Simulation summary

Compound & Space group & Functional & Electronic permittivity by r2SCAN & lab value \\
\hline
two-layer pseudowollastonite (CaSiO3) & C2/c & r²SCAN & 2.72 & - \\
Sc2TiO5 & Cmcm & r²SCAN & 4.44 & - \\
forsterite (Mg2SiO4) & Pnma & r²SCAN & 2.72 & - \\
HgGe4Te5 & P3m1 & r²SCAN & 35.19 & - \\
C-type Lu2O3 & - & r²SCAN & 3.87 & electronic permittivity = 4 \\
In2Se5 & C2/m & r²SCAN & 9.37 & - \\
Rh2O3 & Ia-3 & r²SCAN & 17.22 & - \\
CdZn4Se5 & I-4m2 & r²SCAN & 6.45 & - \\